Computed values

zinc-blende GaAs, As–N complex (As(Ga)–N(As)); DFT (r2SCAN); binding energy (positive if they attract) (As_Ga(0) + N_As(0) → As_Ga–N_As(0)) 0.96 eV
wurtzite ZnO, N–Sn complex (N(O)–Sn(Zn)); hybrid DFT (HSE06); binding energy (positive if they attract) (N_O(-1) + Sn_Zn(+2) → N_O–Sn_Zn(+1)) 1.93 eV
monoclinic ZrO₂ (space group P2₁/c), C–Ca complex (C(O)–Ca(Zr)); DFT (r2SCAN) (remark: the host may rearrange around C_O–Ca_Zr(+2); the host may rearrange around C_O(+4)); binding energy (positive if they attract) (C_O(+4) + Ca_Zr(-2) → C_O–Ca_Zr(+2)) 2.40 eV
c-Si, Pt–Na complex (Pt(Si)–Naᵢ); DFT (r2SCAN); binding energy (positive if they attract) (Pt_Si(+1) + Na_i(+1) → Pt_Si–Na_i(+2)) -0.07 eV; binding energy (positive if they attract) (Pt_Si(0) + Na_i(+1) → Pt_Si–Na_i(+1)) 0.25 eV; binding energy (positive if they attract) (Pt_Si(-1) + Na_i(+1) → Pt_Si–Na_i(0)) 0.52 eV